DFT results

1. La2Zn2In (P4/mbm, no. 127): PET-OMAD-S (machine-learned potential) volume of the conventional unit cell (10 atoms) 240.9 Å³
2. Na2GeBr4 (Cmmm, no. 65): DFT-HSE06 volume of the conventional unit cell 425.1 Å³, number of formula units Z 2
3. RuMo2Se4 (P-1, no. 2): DFT-r2SCAN volume of the conventional unit cell 304.6 Å³, number of formula units Z 2
4. FrLaS2 (P63/mmc, no. 194): r2SCAN+rVV10 volume of the conventional unit cell 265.8 Å³, number of formula units Z 2